Calculated properties

1. NaLa4NiO8 (space group C2/m, No. 12), double counting: following, kelvin: 600: PBEsol+DMFT at 600 K relative spectral weight of the magnetic ions at the poorer edge of that gap 47 %